First-principles data

r²SCAN predicts that orthorhombic Rb2SrBeI6 (Cmc2_1) has a density of 3.73 g/cm^3, a decomposition energy (negative if stable) of 25 meV/atom and a cohesive energy per atom of 2.93 eV atom⁻¹.
r²SCAN predicts that orthorhombic barium monosilicide (BaSi) (Pnma) has a density of 4.39 g/cm^3, a decomposition energy (negative if stable) of 11 meV/atom, a cohesive energy per atom of 3.87 eV atom⁻¹ and a density of states at the Fermi level of 0.18 per eV per atom. Experimentally, BaSi (Cmcm) has a density of 4.433 g/cm³ (X-ray).
r²SCAN gives monoclinic Fe2O(AsO4) (C2/m) a density of 4.30 g/cm^3, a decomposition energy (negative if stable) of 68 meV/atom and a cohesive energy per atom of 4.77 eV atom⁻¹.
r²SCAN gives monoclinic CsRb2(BF4)F2 (Cm) a density of 3.55 g/cm^3 and a cohesive energy per atom of 4.41 eV atom⁻¹.
PBE predicts that orthorhombic vanadium oxydibromide (VOBr2) (Imm2) has a density of 3.71 g/cm^3, a decomposition energy (negative if stable) of -23 meV/atom and a cohesive energy per atom of 4.23 eV atom⁻¹.
PBE predicts that MnTiO3 (R3c) has a density of 4.62 g/cm^3, a decomposition energy (negative if stable) of 36 meV/atom and a cohesive energy per atom of 6.08 eV atom⁻¹. Experiment gives it a density of 4.68 g/cm³ (LiNbO3 structure (MnTiO3-II)).
r2SCAN+rVV10 predicts that orthorhombic calcium bromide chloride (CaBrCl) (Pca2_1) has a density of 3.14 g/cm^3 and a cohesive energy per atom of 4.19 eV atom⁻¹.
r2SCAN+rVV10 gives rhombohedral Hg3O2(NO3)2 (R-3m) a density of 7.31 g/cm^3, a decomposition energy (negative if stable) of 7 meV/atom and a cohesive energy per atom of 3.08 eV atom⁻¹.
r²SCAN predicts that YPdAs (Pnma) has a density of 7.78 g/cm^3, a decomposition energy (negative if stable) of -1 meV/atom, a cohesive energy per atom of 5.00 eV atom⁻¹ and a density of states at the Fermi level of 0.02 per eV per atom.
r²SCAN gives tetragonal LaGa6 (P4/nbm) a density of 6.50 g/cm^3, a cohesive energy per atom of 3.40 eV atom⁻¹ and a density of states at the Fermi level of 0.17 per eV per atom.
r²SCAN gives LiV2Se4 (C2/m) a density of 5.05 g/cm^3, a decomposition energy (negative if stable) of -3 meV/atom, a cohesive energy per atom of 4.05 eV atom⁻¹ and a density of states at the Fermi level of 0.43 per eV per atom.
r²SCAN predicts that orthorhombic NbRhBe4 (Cmmm) has a density of 5.99 g/cm^3, a cohesive energy per atom of 4.82 eV atom⁻¹ and a density of states at the Fermi level of 0.52 per eV per atom.
r²SCAN predicts that BaTi2SnO6 (I4mm) has a density of 5.40 g/cm^3, a decomposition energy (negative if stable) of 59 meV/atom and a cohesive energy per atom of 6.11 eV atom⁻¹.
r²SCAN gives orthorhombic Na2MnS2 (Ibam) a density of 2.59 g/cm^3 and a cohesive energy per atom of 3.53 eV atom⁻¹.
r²SCAN gives tetragonal Ti4FeSi3 (I4/mcm) a density of 4.80 g/cm^3, a cohesive energy per atom of 5.40 eV atom⁻¹ and a density of states at the Fermi level of 0.673 per eV per atom.
PBE predicts that tetragonal NaGaSe2 (I-42d) has a density of 3.77 g/cm^3 and a cohesive energy per atom of 3.10 eV atom⁻¹.
r2SCAN+U gives monoclinic Cs2K2Ti3F12 (C2/m) a density of 3.95 g/cm^3.
r2SCAN+U predicts that rhombohedral LaCeAl2O6 (R32) has a density of 6.58 g/cm^3.
PBEsol gives hexagonal Mg3N (P6_322) a density of 2.244 g/cm^3, an average nearest-neighbor distance ⟨dNN⟩ of 2.170 Å, an a-axis lattice constant of 5.390 Å, a c lattice constant of 5.113 Å and a mean bond length between the Mg site and its 2 nearest neighbours of 2.170 Å.
r2SCAN+rVV10 gives tetragonal Rb2AgPdI5 (P4/mmm) a density of 4.74 g/cm^3, a decomposition energy (negative if stable) of 58 meV/atom and a cohesive energy per atom of 2.70 eV atom⁻¹.
r²SCAN predicts that Ti2CN (R-3m) has a density of 5.16 g/cm^3, a decomposition energy (negative if stable) of -14 meV/atom, a cohesive energy per atom of 6.94 eV atom⁻¹ and a density of states at the Fermi level of 0.33 per eV per atom.
r²SCAN gives ThC4 (C2/m) a density of 7.63 g/cm^3, a decomposition energy (negative if stable) of 495 meV/atom, a cohesive energy per atom of 7.02 eV atom⁻¹ and a density of states at the Fermi level of 0.28 per eV per atom.
r2SCAN+rVV10 gives AgCuI2 (I-42d) a density of 5.81 g/cm^3, a decomposition energy (negative if stable) of 26 meV/atom and a cohesive energy per atom of 2.76 eV atom⁻¹.
r²SCAN gives Cs2CaMoF6 (Fm-3m) a density of 4.88 g/cm^3, a decomposition energy (negative if stable) of 250 meV/atom and a cohesive energy per atom of 4.40 eV atom⁻¹.
r²SCAN gives monoclinic NaCa4GaO6 (C2/m) a density of 3.82 g/cm^3 and a cohesive energy per atom of 5.19 eV atom⁻¹.
r²SCAN gives monoclinic calcium magnesium pyrophosphate (CaMgP2O7) (C2) a density of 3.10 g/cm^3, a decomposition energy (negative if stable) of 12 meV/atom and a cohesive energy per atom of 5.64 eV atom⁻¹.
r²SCAN gives tetragonal InPaO4 (I4_1/amd) a density of 9.14 g/cm^3 and a cohesive energy per atom of 6.32 eV atom⁻¹.
r²SCAN gives orthorhombic La4NiSnSb3 (Immm) a density of 6.36 g/cm^3, a decomposition energy (negative if stable) of 58 meV/atom, a cohesive energy per atom of 4.66 eV atom⁻¹ and a density of states at the Fermi level of 0.30 per eV per atom.
r²SCAN predicts that monoclinic nickel diphosphide has a density of 4.55 g/cm^3, a decomposition energy (negative if stable) of 20 meV/atom and a cohesive energy per atom of 4.22 eV atom⁻¹. In experiments on it, the density is 4.576 g/cm³ (x-ray).
r2SCAN+rVV10 gives Na4TlCl5 (Cmcm) a density of 3.34 g/cm^3 and a cohesive energy per atom of 3.28 eV atom⁻¹.
r²SCAN predicts that Y3Au2HgIn3 (P-62m) has a density of 9.48 g/cm^3, a cohesive energy per atom of 3.74 eV atom⁻¹ and a density of states at the Fermi level of 0.27 per eV per atom.
r²SCAN predicts that tetragonal RhIrPt (I4mm) has a density of 18.81 g/cm^3, a decomposition energy (negative if stable) of -2 meV/atom, a cohesive energy per atom of 6.11 eV atom⁻¹ and a density of states at the Fermi level of 1.19 per eV per atom.